According to r²SCAN, Sc8Co2Ru [C2/m] has an interband ε2 at 0.5 eV of 46, an interband ε2 at 0.75 eV of 31, an interband ε2 at 1 eV of 21, an interband ε2 at 1.25 eV of 21, an interband ε2 at 1.5 eV of 22 and an interband ε2 at 2 eV of 19. At the r²SCAN level, GaIn2Ti9 [#123] shows an interband ε2 at 3 eV of 14 and an interband ε2 at 5 eV of 6.1. According to r²SCAN, Hf4BCS2 [#10] has an interband ε2 at 0.5 eV of 44, an interband ε2 at 0.75 eV of 41, an interband ε2 at 1 eV of 13, an interband ε2 at 1.25 eV of 6.8, an interband ε2 at 1.5 eV of 4.3 and an interband ε2 at 2 eV of 4.5. At the r²SCAN level, WRu3 [P63/mmc] shows an interband ε2 at 3 eV of 40 and an interband ε2 at 5 eV of 12. According to r²SCAN, Mg2Ga8Al [P4/mmm] has an interband ε2 at 3 eV of 9.4 and an interband ε2 at 5 eV of 2.1. According to r²SCAN, InZn3Ni2 [#191] has an interband ε2 at 0.5 eV of 50, an interband ε2 at 0.75 eV of 21, an interband ε2 at 1 eV of 12, an interband ε2 at 1.25 eV of 6.4, an interband ε2 at 1.5 eV of 5.3 and an interband ε2 at 2 eV of 15. At the r²SCAN level, NbTi2HfN4 [#10] shows an interband ε2 at 0.5 eV of 108, an interband ε2 at 0.75 eV of 40, an interband ε2 at 1 eV of 16, an interband ε2 at 1.25 eV of 9.7, an interband ε2 at 1.5 eV of 6.9 and an interband ε2 at 2 eV of 3.1. At the r²SCAN level, Nb6RhPt [Pm-3] shows an interband ε2 at 0.5 eV of 124, an interband ε2 at 0.75 eV of 88, an interband ε2 at 1 eV of 62, an interband ε2 at 1.25 eV of 53, an interband ε2 at 1.5 eV of 51 and an interband ε2 at 2 eV of 35. At the r²SCAN level, Al4Ga4Y3 [#71] shows an interband ε2 at 0.5 eV of 94, an interband ε2 at 0.75 eV of 62, an interband ε2 at 1 eV of 42, an interband ε2 at 1.25 eV of 26, an interband ε2 at 1.5 eV of 26 and an interband ε2 at 2 eV of 26. According to r²SCAN, Al2ZnSc3 [#123] has an interband ε2 at 3 eV of 13 and an interband ε2 at 5 eV of 6.4. At the r²SCAN level, FeDySi [#129] shows an interband ε2 at 0.5 eV of 64, an interband ε2 at 0.75 eV of 38, an interband ε2 at 1 eV of 27, an interband ε2 at 1.25 eV of 23, an interband ε2 at 1.5 eV of 19 and an interband ε2 at 2 eV of 15. At the r²SCAN level, Au4CuY5 [#123] shows an interband ε2 at 3 eV of 6.5 and an interband ε2 at 5 eV of 7.3. At the r²SCAN level, Sr3Ag3Au8 [Immm] shows an interband ε2 at 3 eV of 6.8 and an interband ε2 at 5 eV of 4.5. According to r²SCAN, NbPt6Ag [P4/mmm] has an interband ε2 at 3 eV of 19 and an interband ε2 at 5 eV of 6.3. According to r²SCAN, Zn5Rh6Ca [#71] has an interband ε2 at 3 eV of 12 and an interband ε2 at 5 eV of 6.5. At the r2SCAN+rVV10 level, BiPdSr [#187] shows an interband ε2 at 3 eV of 8.8 and an interband ε2 at 5 eV of 5.6. At the r²SCAN level, Sn2PtBa [#166] shows an interband ε2 at 3 eV of 11 and an interband ε2 at 5 eV of 7.2. At the r²SCAN level, BiSn2In5 [#55] shows an interband ε2 at 3 eV of 11 and an interband ε2 at 5 eV of 2.5. At the r²SCAN level, CuNi3Y2Si4 [#115] shows an interband ε2 at 0.5 eV of 42, an interband ε2 at 0.75 eV of 31, an interband ε2 at 1 eV of 31, an interband ε2 at 1.25 eV of 20, an interband ε2 at 1.5 eV of 13 and an interband ε2 at 2 eV of 11. At the r2SCAN+U level, W3O8 [#65] shows an interband ε2 at 0.5 eV of 3.6, an interband ε2 at 0.75 eV of 4.2, an interband ε2 at 1 eV of 4.6, an interband ε2 at 1.25 eV of 3.7, an interband ε2 at 1.5 eV of 2.4 and an interband ε2 at 2 eV of 1.0. At the r²SCAN level, La2Rh3Au [R-3m] shows an interband ε2 at 3 eV of 19 and an interband ε2 at 5 eV of 7.0. At the r2SCAN+rVV10 level, AmKSe2 [#166] shows an interband ε2 at 3 eV of 1.6 and an interband ε2 at 5 eV of 5.2. At the r²SCAN level, AlRu4Nb3 [#123] shows an interband ε2 at 3 eV of 27 and an interband ε2 at 5 eV of 16. According to r²SCAN, LaNiRuB2 [I-4m2] has an interband ε2 at 3 eV of 13 and an interband ε2 at 5 eV of 7.6.